DFT results

At the r2SCAN+rVV10 level, triclinic C$_{16}$H$_{18}$Cs$_{2}$N$_{4}$O$_{12}$V$_{2}$ (P$\bar{1}$, No. 2) shows a maximum phonon frequency of 3565 cm-1, a maximum ω$_{LO}$(Γ) of 3565 cm-1, a phonon band centre of 980 cm-1, a Debye temperature from the mean lattice vibrational frequency of 1881 K, a widest phononic band gap of 1429 cm-1 and a vibrational energy at 0 K of 182.3 meV atom⁻¹. At the r2SCAN level, orthorhombic SrCaPb (Pnma, No. 62) shows a maximum phonon frequency of 190 cm-1, a phonon band centre of 102 cm-1, a Debye temperature from the mean lattice vibrational frequency of 195 K, a widest phononic band gap of 29 cm-1, a vibrational energy at 0 K of 18.9 meV atom⁻¹ and an isochoric specific heat capacity (298 K) of 0.218 J/g·K. According to r2SCAN, tetragonal Cu$_{2}$MgMnS$_{4}$ (I$\bar{4}$2m, No. 121) has a maximum phonon frequency of 359 cm-1, a phonon band centre of 210 cm-1, a Debye temperature from the mean lattice vibrational frequency of 402 K, a widest phononic band gap of 31 cm-1, a vibrational energy at 0 K of 39.0 meV atom⁻¹ and an isochoric specific heat capacity (298 K) of 0.539 J/g·K. At the r2SCAN+rVV10 level, monoclinic ordered SnSe$_{0.25}$S$_{0.75}$ (Pm, No. 6) shows a maximum phonon frequency of 293 cm-1, a maximum ω$_{LO}$(Γ) of 293 cm-1, a phonon band centre of 139 cm-1, a Debye temperature from the mean lattice vibrational frequency of 266 K, a widest phononic band gap of 13 cm-1 and a vibrational energy at 0 K of 25.8 meV atom⁻¹. At the r2SCAN+rVV10 level, monoclinic Ca$_{5}$GeBr$_{12}$ (C2/m, No. 12) shows a maximum phonon frequency of 258 cm-1, a maximum ω$_{LO}$(Γ) of 258 cm-1, a phonon band centre of 120 cm-1, a Debye temperature from the mean lattice vibrational frequency of 231 K, a widest phononic band gap of 30 cm-1 and a vibrational energy at 0 K of 22.4 meV atom⁻¹. At the r2SCAN level, GaAlO2 (R-3m) (remark: may be too low, without LO-TO splitting) shows a maximum phonon frequency of 822 cm-1. At the r2SCAN+rVV10 level, trigonal Ge$_{2}$Sb$_{2}$S$_{5}$ (P$\bar{3}$m1, No. 164) (remark: may be too low, without LO-TO splitting) shows a maximum phonon frequency of 301 cm-1. At the r2SCAN+U level, monoclinic Ag$_{2}$CuFeF$_{7}$ (C2/c, No. 15) shows a maximum phonon frequency of 584 cm-1, a phonon band centre of 229 cm-1, a Debye temperature from the mean lattice vibrational frequency of 439 K, a widest phononic band gap of 14 cm-1, a vibrational energy at 0 K of 42.5 meV atom⁻¹ and an isochoric specific heat capacity (298 K) of 0.515 J/g·K. At the r2SCAN+rVV10 level, tetragonal zinc aluminum telluride (I$\bar{4}$, No. 82) shows a maximum phonon frequency of 344 cm-1, a maximum ω$_{LO}$(Γ) of 338 cm-1, a phonon band centre of 160 cm-1, a Debye temperature from the mean lattice vibrational frequency of 307 K, a widest phononic band gap of 87 cm-1 and a vibrational energy at 0 K of 29.8 meV atom⁻¹. According to r2SCAN, monoclinic CaY$_{2}$Si$_{2}$S$_{8}$ (Cc, No. 9) has a maximum phonon frequency of 582 cm-1, a maximum ω$_{LO}$(Γ) of 582 cm-1, a phonon band centre of 243 cm-1, a Debye temperature from the mean lattice vibrational frequency of 466 K, a widest phononic band gap of 111 cm-1 and a vibrational energy at 0 K of 45.2 meV atom⁻¹. At the r2SCAN+rVV10 level, MnGe2Se4 (R-3m) shows a maximum phonon frequency of 263 cm-1, a phonon band centre of 139 cm-1, a Debye temperature from the mean lattice vibrational frequency of 267 K, a widest phononic band gap of 11 cm-1, a vibrational energy at 0 K of 25.9 meV atom⁻¹ and an isochoric specific heat capacity (298 K) of 0.324 J/g·K. At the r2SCAN level, LaRu2Al2B (P4/mmm) shows a maximum phonon frequency of 684 cm-1, a phonon band centre of 262 cm-1, a Debye temperature from the mean lattice vibrational frequency of 503 K, a widest phononic band gap of 101 cm-1, a vibrational energy at 0 K of 48.8 meV atom⁻¹ and an isochoric specific heat capacity (298 K) of 0.316 J/g·K. According to r2SCAN+U, monoclinic MnP$_{2}$O$_{7}$ (P2$_{1}$, No. 4) has a maximum phonon frequency of 1238 cm-1, a maximum ω$_{LO}$(Γ) of 1238 cm-1, a phonon band centre of 535 cm-1, a Debye temperature from the mean lattice vibrational frequency of 1027 K, a widest phononic band gap of 137 cm-1 and a vibrational energy at 0 K of 99.6 meV atom⁻¹. At the r2SCAN level, η-W$_{3}$Ni$_{3}$C shows a maximum phonon frequency of 633 cm-1, a phonon band centre of 239 cm-1, a Debye temperature from the mean lattice vibrational frequency of 459 K, a widest phononic band gap of 173 cm-1, a vibrational energy at 0 K of 44.5 meV atom⁻¹ and an isochoric specific heat capacity (298 K) of 0.206 J/g·K. At the r2SCAN+rVV10 level, Ba2ScInS5 (Cmc21) shows a maximum phonon frequency of 366 cm-1, a maximum ω$_{LO}$(Γ) of 364 cm-1, a phonon band centre of 179 cm-1, a Debye temperature from the mean lattice vibrational frequency of 343 K, a widest phononic band gap of 0 cm-1 and a vibrational energy at 0 K of 33.2 meV atom⁻¹. According to r2SCAN+U, tetragonal holmium chromate(V) (I4$_{1}$22, No. 98) has a maximum phonon frequency of 947 cm-1, a phonon band centre of 373 cm-1, a Debye temperature from the mean lattice vibrational frequency of 716 K, a widest phononic band gap of 268 cm-1, a vibrational energy at 0 K of 69.4 meV atom⁻¹ and an isochoric specific heat capacity (298 K) of 0.400 J/g·K. At the r2SCAN level, orthorhombic Ca$_{2}$PN$_{3}$ (Cmce, No. 64) shows a maximum phonon frequency of 1111 cm-1, a maximum ω$_{LO}$(Γ) of 1111 cm-1, a phonon band centre of 439 cm-1, a Debye temperature from the mean lattice vibrational frequency of 843 K, a widest phononic band gap of 170 cm-1 and a vibrational energy at 0 K of 81.7 meV atom⁻¹. According to r2SCAN, orthorhombic LiTmSiO$_{4}$ (Pnma, No. 62) has a maximum phonon frequency of 1078 cm-1, a maximum ω$_{LO}$(Γ) of 1078 cm-1, a phonon band centre of 421 cm-1, a Debye temperature from the mean lattice vibrational frequency of 807 K, a widest phononic band gap of 168 cm-1 and a vibrational energy at 0 K of 78.2 meV atom⁻¹. At the r2SCAN level, orthorhombic LaGe$_{5}$ (Immm, No. 71) shows a maximum phonon frequency of 221 cm-1, a phonon band centre of 121 cm-1, a Debye temperature from the mean lattice vibrational frequency of 231 K, a widest phononic band gap of 16 cm-1, a vibrational energy at 0 K of 22.4 meV atom⁻¹ and an isochoric specific heat capacity (298 K) of 0.289 J/g·K. At the r2SCAN level, trigonal Sr$_{3}$Cu$_{2}$Zn$_{2}$As$_{4}$ (P$\bar{3}$m1, No. 164) (remark: may be too low, without LO-TO splitting) shows a maximum phonon frequency of 220 cm-1. According to r2SCAN, CaAu2F8 (P4/mcc) has a maximum phonon frequency of 644 cm-1, a phonon band centre of 274 cm-1, a Debye temperature from the mean lattice vibrational frequency of 525 K, a widest phononic band gap of 221 cm-1, a vibrational energy at 0 K of 50.9 meV atom⁻¹ and an isochoric specific heat capacity (298 K) of 0.391 J/g·K. According to r2SCAN, monoclinic Gd$_{2}$MgIrO$_{6}$ (P2$_{1}$/c, No. 14) (remark: may be too low, without LO-TO splitting) has a maximum phonon frequency of 684 cm-1. At the r2SCAN level, belovite-type NaSr$_{3}$Gd(PO$_{4}$)$_{3}$F shows a maximum phonon frequency of 1134 cm-1, a phonon band centre of 418 cm-1, a Debye temperature from the mean lattice vibrational frequency of 802 K, a widest phononic band gap of 331 cm-1, a vibrational energy at 0 K of 77.8 meV atom⁻¹ and an isochoric specific heat capacity (298 K) of 0.501 J/g·K. According to r2SCAN+rVV10, rhombohedral Rb$_{3}$Au$_{3}$Sb$_{2}$ (R$\bar{3}$m, No. 166) has a maximum phonon frequency of 195 cm-1, a maximum ω$_{LO}$(Γ) of 195 cm-1, a phonon band centre of 78 cm-1, a Debye temperature from the mean lattice vibrational frequency of 149 K, a widest phononic band gap of 17 cm-1 and a vibrational energy at 0 K of 14.5 meV atom⁻¹.